Within Boltzmann equation in r2SCAN+U, Li₄AlCr₃O₈ [#10] (remark: without scattering by spins) is found to have a ratio of maximum to minimum directional lattice thermal conductivity at 300 K from the Boltzmann transport equation with r2SCAN+U of 2.22, a smallest principal value of the r2SCAN+U lattice thermal conductivity tensor at 300 K of 6.60 W m-1 K-1 and an average lattice thermal conductivity at 300 K from the Boltzmann transport equation with r2SCAN+U of 11.69 W m-1 K-1.

MnInTeO₆ [#7] was studied in Boltzmann equation in r2SCAN+U (remark: without scattering by spins), where its ratio of maximum to minimum directional lattice thermal conductivity at 300 K from the Boltzmann transport equation with r2SCAN+U equals 1.41, its r2SCAN+U BTE phonon thermal conductivity κph in the direction of poorest heat conduction at 300 K equals 6.36 W m-1 K-1 and its average lattice thermal conductivity at 300 K from the Boltzmann transport equation with r2SCAN+U equals 7.27 W m-1 K-1.

NaMn₃(CO₃)₄ [#155] was studied in Boltzmann equation in r2SCAN+U (remark: without scattering by electrons or spins; metallic, and in good metals electrons carry most of the heat; the lattice part leaves out scattering by electrons, so may be too high), where its ratio of maximum to minimum directional lattice thermal conductivity at 300 K from the Boltzmann transport equation with r2SCAN+U equals 1.27, its r2SCAN+U BTE phonon thermal conductivity κph in the direction of poorest heat conduction at 300 K equals 1.56 W m-1 K-1 and its κl,avg at T = 300 K from r²SCAN+U equals 1.70 W m-1 K-1.